Calculations on iron monoboride (FeB) (space group No. 187) with HSE06 yield a lowest Γ-point phonon frequency excluding acoustic modes (imaginary reported as negative) of 562.9 cm⁻¹.

Calculations on ordered Ta0.5Nb1.5Ga (space group No. 65) with r2SCAN yield a L* value of 80, an a* coordinate in CIELAB color space of 0.00, a b* coordinate in CIELAB colour space of 3 and a colour coordinate C* (CIELAB) of 3.

Calculations on ZrV4Mn5 (space group P4/mmm) with r2SCAN yield a net magnetization of 0.38 Bohr magnetons per atom.

Calculations on Zn2Ba3As2P2 (space group No. 12) with r²SCAN+rVV10 yield a 4p orbital population per As atom (occupied states) of 4.4, an arsenic 4p band centre (filled states only, Fermi level at zero) of -2.47 eV, a 3p orbital population per P atom (occupied states) of 4.8 and a phosphorus 3p band centre (filled states only, Fermi level at zero) of -2.37 eV.

Calculations on KSb (space group No. 14) with r²SCAN+rVV10 (remark: without LO-TO splitting) yield a highest phonon wavenumber at q = 0 (without LO–TO splitting) of 160 cm⁻¹.

Calculations on AuPd5Mg2 (space group No. 55) with r2SCAN yield an EFG tensor eigenvalue Vzz for Mg of -0.13 ×10²¹ V/m², an asymmetry parameter η of the Mg EFG tensor of 0.29, a magnitude of e²qQ/h at the Mg site of 0.647 MHz and a highest Mg NQR frequency of 0.191 MHz.

Calculations on the (1 0 0) surface plane of MoSi2O6 (space group No. 15) (O termination above Mo, from the bulk band edges) with HSE06 yield an E_vac − E_VBM of 5.94 eV.

With r2SCAN, we obtain for the (0 0 1) surface plane of Sn3InIr2Ca2 (space group No. 8) (Sn termination above CaIr and, on the other side, In termination above CaIr) an average surface energy of 1.03 J/m² and a mean direction-averaged surface stress (tensile positive) of 0.8 N/m.

Calculations on InSc (space group No. 123) with r2SCAN yield a C11 of 97.9 GPa, a C12 of 61.4 GPa, a C13 of 54.7 GPa, a C33 of 112 GPa, a C44 of 61.3 GPa and a C66 of 51.3 GPa.

With r2SCAN, we obtain for Al6RuCo5 (space group No. 65) a C11 of 382 GPa, a C12 of 82.9 GPa, a C13 of 116 GPa, a C22 of 385 GPa, a C23 of 115 GPa and a C33 of 258 GPa.

With r2SCAN, we obtain for KFePt3O8 (space group Cm) a cohesive energy with SOC of 4.40 eV atom⁻¹.

With r2SCAN, we obtain for ZnBi4O9 (space group No. 13) an electron effective mass m* of 1.40 mₑ.

With r²SCAN+U, we obtain for lithium manganese oxide (LiMn2O4) (space group No. 12) a ΘCW of 2.2 K. Experiment gives LiMn2O4 (Fd-3m) a Curie-Weiss temperature of -164 K.

Calculations on ZnCo2Hf2 (space group No. 71) with r2SCAN (remark: metallic, and in good metals electrons carry most of the heat) yield a bulk-to-shear modulus ratio of 2.62, a longitudinal acoustic velocity of 4.48 km/s, a transverse speed of sound of 2.25 km/s, an average sound speed v_avg of 2.53 km/s, a Debye temperature θD of 302 K and a minimal lattice thermal conductivity (k_min) of 0.81 W/m-K.

With PBEsol, we obtain for Ta3ZrW2 (space group P4/mmm) (+2% uniaxial strain along [001]) a lowest Γ-point phonon frequency excluding acoustic modes (imaginary reported as negative) of 63.75 cm⁻¹.

With r2SCAN, we obtain for Y2PdZn5 (space group Cmcm) an average volume per atom of 18.5 Å^3/atom.

With r²SCAN+rVV10, we obtain for melt-quenched amorphous (SiO2)0.79(TiO2)0.16(MgO)0.05 (remark: a learned potential made the glass) a Cahill-Pohl lower limit to the thermal conductivity at 300 K of 0.98 W/m-K, a Cahill–Pohl κ_min(T → ∞) of 1.1 W/m-K, a longitudinal wave velocity of 5.55 km/s and a transverse speed of sound of 3.29 km/s.

Calculations on amorphous B68H27N5 at 1.439 g/cm³ with r²SCAN+rVV10 (remark: a learned potential made the glass; this method failed its lab check; its conductivities tend to be low) yield a thermal conductivity at 300 K from Allen-Feldman theory of 0.562 W/m-K and a thermal diffusivity at 300 K of 0.310 mm²/s.

Calculations on CaLaPd2As2 (space group P-3m1) (+3.6% uniaxial strain along [11-20], other dimensions held) with r2SCAN (remark: without LO-TO splitting) yield a highest phonon wavenumber at q = 0 (without LO–TO splitting) of 200 cm⁻¹.

With r²SCAN+U+rVV10, we obtain for FeOCl (space group Pmmn) an E_above_hull of 1 meV per atom and a mass density of 3.62 g/cm^3. When FeOCl (Pmmn) is measured, the density is 3.606 g/cm³ (single crystal, X-ray density).

Calculations on IrCo3 (space group No. 139) with r2SCAN yield an imaginary part of the interband dielectric function at 0.5 eV of 65, an imaginary part of the interband dielectric function at 0.75 eV of 42, an imaginary part of the interband dielectric function at 1 eV of 33, an imaginary part of the interband dielectric function at 1.25 eV of 33, an imaginary part of the interband dielectric function at 1.5 eV of 32 and an imaginary part of the interband dielectric function at 2 eV of 25.

With HSE06, we obtain for PtTl2Na2O6 (space group No. 12) a computed band gap Eg of 2.26 eV.

With r2SCAN, we obtain for TiTmGe (space group No. 129) (remark: metallic, and in good metals electrons carry most of the heat) a bulk-to-shear modulus ratio of 1.56, a longitudinal acoustic velocity of 4.79 km/s, a transverse speed of sound of 2.82 km/s, an average sound speed v_avg of 3.13 km/s, a Debye temperature θD of 341 K and a minimal lattice thermal conductivity (k_min) of 0.78 W/m-K.

Calculations on the (01-12) surface plane of PtMn2Ba3O9 (space group No. 166) (a half layer of O termination above Ba, from the bulk band edges) with r²SCAN+U yield a surface electron affinity (EA) of 2.79 eV.